According to DFT-PBEsol, V6Cr5Al in Immm has an enthalpy of formation of -0.10 eV per atom.

At the r2SCAN+U level, SrMn2CrF8 in Cmmm shows an enthalpy of formation of -3.15 eV per atom.

At the r2SCAN+rVV10 level, orthorhombic CsFePuSe₃ in Cmcm shows an enthalpy of formation of -1.36 eV per atom.

At the rev-vdW-DF2 level, tetragonal Pb₄Ga₄GeS₁₂ in P4̄2₁c shows an enthalpy of formation of -0.64 eV per atom.